| Formula | Functional | Remark | ΔVt [V] | Thickness gain [angstrom] | Formation energy E_f per cation (crystalline oxide reference) [eV] |
|---|---|---|---|---|---|
| amorphous SiO2/largely crystalline HfO2 with an oxide layer of 75% Ba and 25% V | r2SCAN | a learned potential made the glass | -1.229 | 3.204 | -1.450 |
| a-SiO2/mostly crystalline HfO2 interface with a 75/25 P/In mixed-oxide layer | r2SCAN | a learned potential made the glass | -0.354 | 3.529 | -0.632 |